Calculated properties

crystal	symmetry	method	remark	result	expt.
Mo1 Pd3 Zr4	P4/mmm	DFT-r2SCAN	-	E above hull 64 meV/atom; atomization energy per atom 5.57 eV/atom; density of states at the Fermi energy 0.95 per eV per atom; bare Sommerfeld coefficient 17.92 mJ/(mol K²); crystallographic density Dx 8.72 g/cm³	-
ScPtZn3	P21/m	DFT-r2SCAN	-	E above hull 36 meV/atom; atomization energy per atom 3.43 eV/atom; density of states at the Fermi energy 0.23 per eV per atom; bare Sommerfeld coefficient 2.65 mJ/(mol K²); crystallographic density Dx 9.13 g/cm³; ΔEf with SOC -0.593 eV/atom	-
MnRh6Sn	P4/mmm	DFT-r2SCAN	-	E above hull 65 meV/atom; atomization energy per atom 5.13 eV/atom; density of states at the Fermi energy 0.85 per eV per atom; bare Sommerfeld coefficient 16.08 mJ/(mol K²); crystallographic density Dx 11.42 g/cm³; ΔEf with SOC -0.231 eV/atom	-
Ag3 Al2 Au7	P-1	DFT-r2SCAN	-	E above hull 59 meV/atom; atomization energy per atom 3.45 eV/atom; density of states at the Fermi energy 0.28 per eV per atom; bare Sommerfeld coefficient 7.8 mJ/(mol K²); crystallographic density Dx 13.32 g/cm³; ΔEf with SOC -0.148 eV/atom	-
Au1 Ir3 La8 Te4	R-3m	r2SCAN+rVV10	-	E above hull 43 meV/atom; atomization energy per atom 5.70 eV/atom; density of states at the Fermi energy 0.75 per eV per atom; bare Sommerfeld coefficient 28.2 mJ/(mol K²); crystallographic density Dx 8.15 g/cm³; ΔEf with SOC -1.281 eV/atom	-
Ga2 Mn1 Pd3	P2/m	DFT-r2SCAN	-	E above hull 45 meV/atom; atomization energy per atom 4.11 eV/atom; density of states at the Fermi energy 0.31 per eV per atom; bare Sommerfeld coefficient 4.38 mJ/(mol K²); crystallographic density Dx 9.73 g/cm³	-
Bi3 Pt4 Sb1 Sr2	P-4m2	r2SCAN+rVV10	-	E above hull 65 meV/atom; atomization energy per atom 4.52 eV/atom; density of states at the Fermi energy 0.47 per eV per atom; bare Sommerfeld coefficient 11.1 mJ/(mol K²); crystallographic density Dx 11.41 g/cm³; ΔEf with SOC -0.557 eV/atom	-
Fe1 Nb5	Cmmm	DFT-r2SCAN	-	E above hull 60 meV/atom; atomization energy per atom 6.09 eV/atom; density of states at the Fermi energy 0.87 per eV per atom; bare Sommerfeld coefficient 12.30 mJ/(mol K²); crystallographic density Dx 8.52 g/cm³	-
Ti1 V1	P4/nmm	DFT-r2SCAN	-	E above hull 44 meV/atom; atomization energy per atom 4.65 eV/atom; density of states at the Fermi energy 1.49 per eV per atom; bare Sommerfeld coefficient 7.04 mJ/(mol K²); crystallographic density Dx 5.18 g/cm³	Ti0.5V0.5 (alloy, bcc, Im-3m): Sommerfeld coefficient = 10.5 mJ/(mol K²)
Hf3 Rh4 Zn1	P4/mmm	DFT-r2SCAN	-	E above hull 58 meV/atom; atomization energy per atom 6.16 eV/atom; density of states at the Fermi energy 0.61 per eV per atom; bare Sommerfeld coefficient 11.44 mJ/(mol K²); crystallographic density Dx 12.92 g/cm³; ΔEf with SOC -0.872 eV/atom	-
La4 Se2 Sn1 Te1	Imma	r2SCAN+rVV10	-	E above hull 17 meV/atom; atomization energy per atom 5.38 eV/atom; density of states at the Fermi energy 0.40 per eV per atom; bare Sommerfeld coefficient 7.52 mJ/(mol K²); crystallographic density Dx 6.35 g/cm³; ΔEf with SOC -1.848 eV/atom	-
Al9 La1 Pt2	I4_1/amd	DFT-r2SCAN	-	E above hull 75 meV/atom; atomization energy per atom 4.59 eV/atom; density of states at the Fermi energy 0.27 per eV per atom; bare Sommerfeld coefficient 7.8 mJ/(mol K²); crystallographic density Dx 6.26 g/cm³; ΔEf with SOC -0.612 eV/atom	-
Al1 Pt1 Sm1	Pnma	DFT-r2SCAN	4f levels left out	E above hull 0.0 meV/atom; density of states at the Fermi energy 0.56 per eV per atom; bare Sommerfeld coefficient 3.96 mJ/(mol K²); crystallographic density Dx 10.14 g/cm³; ΔEf with SOC -1.182 eV/atom	-
Zr2ZnAl	Cmmm	DFT-r2SCAN	-	E above hull 63 meV/atom; atomization energy per atom 4.49 eV/atom; density of states at the Fermi energy 0.69 per eV per atom; bare Sommerfeld coefficient 6.52 mJ/(mol K²); crystallographic density Dx 6.07 g/cm³	-
Cu2Se3	Fdd2	DFT-r2SCAN	-	E above hull 99 meV/atom; atomization energy per atom 3.14 eV/atom; density of states at the Fermi energy 0.35 per eV per atom; bare Sommerfeld coefficient 4.10 mJ/(mol K²); crystallographic density Dx 5.71 g/cm³	-
C4 Hf5 Ta1	C2/m	DFT-r2SCAN	-	E above hull 102 meV/atom; atomization energy per atom 7.84 eV/atom; density of states at the Fermi energy 0.50 per eV per atom; bare Sommerfeld coefficient 11.9 mJ/(mol K²); crystallographic density Dx 12.9 g/cm³; ΔEf with SOC -0.819 eV/atom	-
Sr2InAl	Amm2	DFT-r2SCAN	-	E above hull 48 meV/atom; atomization energy per atom 2.77 eV/atom; density of states at the Fermi energy 0.55 per eV per atom; bare Sommerfeld coefficient 5.16 mJ/(mol K²); crystallographic density Dx 3.84 g/cm³	-
Co1 Ni6 Pt5	Immm	DFT-r2SCAN	-	E above hull 17 meV/atom; atomization energy per atom 5.19 eV/atom; density of states at the Fermi energy 1.18 per eV per atom; bare Sommerfeld coefficient 33.4 mJ/(mol K²); crystallographic density Dx 15.03 g/cm³; ΔEf with SOC -0.099 eV/atom	-
K1 O22 P2 W6	Pm	r2SCAN+U	-	E above hull 0.0 meV/atom; density of states at the Fermi energy 0.04 per eV per atom; bare Sommerfeld coefficient 3.1 mJ/(mol K²); crystallographic density Dx 6.02 g/cm³; DOS at EF with SOC 0.06 per eV per atom	-
Ir2 Nb1	I4_1/amd	DFT-r2SCAN	-	E above hull 14 meV/atom; atomization energy per atom 7.53 eV/atom; density of states at the Fermi energy 0.53 per eV per atom; bare Sommerfeld coefficient 3.72 mJ/(mol K²); crystallographic density Dx 17.34 g/cm³; ΔEf with SOC -0.634 eV/atom	-
Au1 Ba6 Pd1	P-31c	DFT-r2SCAN	-	E above hull 3 meV/atom; atomization energy per atom 2.86 eV/atom; density of states at the Fermi energy 0.69 per eV per atom; bare Sommerfeld coefficient 12.96 mJ/(mol K²); crystallographic density Dx 4.46 g/cm³; ΔEf with SOC -0.388 eV/atom	-
Al2 Sr3	Cmmm	DFT-r2SCAN	-	E above hull 46 meV/atom; atomization energy per atom 2.68 eV/atom; density of states at the Fermi energy 0.91 per eV per atom; bare Sommerfeld coefficient 10.75 mJ/(mol K²); crystallographic density Dx 2.74 g/cm³	-
Mg1 Sr5 Zn4	P4/mmm	DFT-r2SCAN	-	E above hull 39 meV/atom; atomization energy per atom 1.80 eV/atom; density of states at the Fermi energy 0.70 per eV per atom; bare Sommerfeld coefficient 16.5 mJ/(mol K²); crystallographic density Dx 3.92 g/cm³	-
Ca5 Pd3	I4/mcm	DFT-r2SCAN	-	E above hull 12 meV/atom; atomization energy per atom 3.42 eV/atom; density of states at the Fermi energy 0.50 per eV per atom; bare Sommerfeld coefficient 9.52 mJ/(mol K²); crystallographic density Dx 4.13 g/cm³	-
RbAcRhO3	C2/m	DFT-r2SCAN	-	E above hull 28 meV/atom; atomization energy per atom 5.16 eV/atom; density of states at the Fermi energy 0.13 per eV per atom; bare Sommerfeld coefficient 1.92 mJ/(mol K²); crystallographic density Dx 7.26 g/cm³; ΔEf with SOC -2.118 eV/atom	-
Ca6Ag2N	P21/c	DFT-r2SCAN	-	E above hull 3 meV/atom; atomization energy per atom 3.01 eV/atom; density of states at the Fermi energy 0.47 per eV per atom; bare Sommerfeld coefficient 9.99 mJ/(mol K²); crystallographic density Dx 3.07 g/cm³	-
SrZn2Ga6	P4/mmm	DFT-r2SCAN	-	E above hull 125 meV/atom; atomization energy per atom 2.57 eV/atom; density of states at the Fermi energy 0.30 per eV per atom; bare Sommerfeld coefficient 6.48 mJ/(mol K²); crystallographic density Dx 6.02 g/cm³	-
Hf3 Ir1 N1	Cmcm	DFT-r2SCAN	-	E above hull 0.0 meV/atom; atomization energy per atom 7.51 eV/atom; density of states at the Fermi energy 0.38 per eV per atom; bare Sommerfeld coefficient 4.45 mJ/(mol K²); crystallographic density Dx 15.1 g/cm³; ΔEf with SOC -1.316 eV/atom	-
Ti3Ni3Rh	P63/m	DFT-r2SCAN	-	E above hull 90 meV/atom; atomization energy per atom 5.24 eV/atom; density of states at the Fermi energy 0.76 per eV per atom; bare Sommerfeld coefficient 12.46 mJ/(mol K²); crystallographic density Dx 7.55 g/cm³	-
DyCu2Ge2	I4/mmm	DFT-r2SCAN	-	E above hull 0.0 meV/atom; density of states at the Fermi energy 0.22 per eV per atom; bare Sommerfeld coefficient 2.55 mJ/(mol K²); crystallographic density Dx 8.72 g/cm³	-
Hf2Pt9Bi	P4/mmm	DFT-r2SCAN	-	E above hull 68 meV/atom; atomization energy per atom 6.27 eV/atom; density of states at the Fermi energy 0.29 per eV per atom; bare Sommerfeld coefficient 8.3 mJ/(mol K²); crystallographic density Dx 19.3 g/cm³; ΔEf with SOC -0.707 eV/atom	-
Rh6 Ru1 Zn1	P4/mmm	DFT-r2SCAN	-	E above hull 21 meV/atom; atomization energy per atom 5.14 eV/atom; density of states at the Fermi energy 0.91 per eV per atom; bare Sommerfeld coefficient 17.20 mJ/(mol K²); crystallographic density Dx 11.92 g/cm³	-